First-principles data

Within r2SCAN+rVV10, ScY$_{3}$Sb$_{4}$ [Pm$\bar{3}$m, no. 221] is found to have a calculated density of 5.80 g/cm³, a decomposition energy ΔE$_{d}$ (compound minus competing phases) of 28 meV per atom, a cohesion energy of 4.86 eV atom⁻¹ and a DOS(E$_{F}$) of 0.11 per eV per atom.
HfZrMn4 [P63mc] was studied in r²SCAN, where its atomic volume equals 16.2 Å³/atom.
Within HSE, La on Hf's site next to Si on Hf's site in HfZrO4 [Pc] (an ordered alloy) (remark: the host may rearrange around La_Hf–Si_Hf(+2)) is found to have a magnetic moment (q = +2) of 3 μB.
Bi$_{2}$Te$_{3}$ (bismuth telluride) [C2/m, no. 12] was studied in HSE06 + spin-orbit coupling, where its σ$_{3}$/τ (undoped, 300 K) equals 0.11 ×10¹⁸ per Ω m s, its σ$_{3}$/τ (undoped, 600 K) equals 1.1 ×10¹⁸ per Ω m s and its σ$_{3}$/τ (undoped, 900 K) equals 3.0 ×10¹⁸ per Ω m s.
WOF$_{3}$ [C2/m, no. 12] was studied in r2SCAN+U+rVV10, where its largest spin magnetic moment in an atom-centered sphere equals 0.42 μB.
Within LDA, LiSO$_{3}$F (lithium fluorosulfonate) [C2/m, no. 12] (under biaxial strain of +1.5% in the (001) plane, other dimensions fixed) is found to have a calculated lowest direct band-gap energy E$_{dir}$ of 5.905 eV.
Electrons in MgSe [R3m] was studied in HSE06 + spin-orbit coupling, where its thermopower at 300 K for a doping level of 1e+18 cm⁻³ equals -293 μV K⁻¹, its thermopower at 300 K for a doping level of 1e+19 cm⁻³ equals -120 μV K⁻¹ and its thermopower at 300 K for a doping level of 1e+20 cm⁻³ equals -31 μV K⁻¹.
Cu3CoF8 [P1] was studied in r2SCAN+U, where its largest spin magnetic moment in an atom-centered sphere equals 2.59 μB.